Calculated properties

Compound; Space group; Case; Theory; CO adsorption energy E_ads calculated within the random-phase approximation (RPA) [eV]
UCrC2; Pnma, orthorhombic; (001) facet; RPA, on RPBE's structures; -2.10